Calculated properties

r2SCAN+U+rVV10 predicts that SnCoF<sub>4</sub> [I4/mcm, tetragonal] has a conventional cell volume (24 atoms) of 331.2 Å³.
DFT (PBEsol) predicts that Al<sub>3</sub>WTi<sub>2</sub> [Cmmm, orthorhombic] has a conventional cell volume of 185.2 Å³ and a number of atoms in the cell of 12.
r2SCAN meta-GGA gives MoNbCN [P21/m] a conventional cell volume (Z = 2) of 86.92 Å³.
DFT (PBEsol) gives TiZnLa<sub>2</sub>O<sub>6</sub> [R-3, rhombohedral] a conventional cell volume (hexagonal axes, Z = 3) of 363.1 Å³.
DFT (PBEsol) predicts that IrRuGeSi [P4mm, tetragonal] has a conventional cell volume of 53.51 Å³ and a number of formula units Z of 1.
r2SCAN meta-GGA gives Al6GaP4As3 [R3m] a conventional cell volume (hexagonal axes) of 901.1 Å³ and a number of atoms in the cell of 42.
r2SCANh gives ScGa7P8 [F-43m] a conventional cell volume (64 atoms) of 1341 Å³ and a volume per atom of 20.95 Å³.
SevenNet-0 (machine-learned potential) gives Ta<sub>3</sub>ZrO<sub>6</sub> [R-3, rhombohedral] a conventional cell volume (hexagonal axes, 60 atoms) of 856.6 Å³ and a volume per atom of 14.28 Å³.
MACE-MPA-0 (machine-learned potential) gives wurtzite BP a conventional cell volume of 47.13 Å³ and a number of formula units Z of 2.
PET-OMAD-S (machine-learned potential) predicts that BiPbAg<sub>2</sub>Li<sub>4</sub> [R3m, rhombohedral] has a conventional cell volume (hexagonal axes, 24 atoms) of 445.9 Å³ and a volume per atom of 18.58 Å³.
r2SCAN meta-GGA gives Gd2CrNiSi4 [Pmmn] a conventional cell volume of 274.1 Å³ and a number of formula units Z of 2.
r2SCAN meta-GGA predicts that CN [Pnnm] has a conventional cell volume of 49.20 Å³, a number of atoms in the cell of 8 and a volume per atom of 6.150 Å³.
r2SCAN meta-GGA predicts that Ga<sub>3</sub>Fe<sub>3</sub>Y<sub>2</sub>Se<sub>12</sub> [P6<sub>3</sub>, hexagonal] has a conventional cell volume of 1048 Å³ and a number of formula units Z of 2.
r2SCAN meta-GGA predicts that FePt2Cu [P4/mmm] has a conventional cell volume of 54.76 Å³ and a number of atoms in the cell of 4.
HSE06 hybrid DFT gives VCoO<sub>4</sub> [Cmmm, orthorhombic] a conventional cell volume of 107.9 Å³ and a number of formula units Z of 2.
DFT-LDA gives NbTaLi<sub>2</sub>O<sub>6</sub> [R3, rhombohedral] a conventional cell volume (hexagonal axes) of 305.4 Å³, a number of atoms in the cell of 30 and a volume per atom of 10.18 Å³.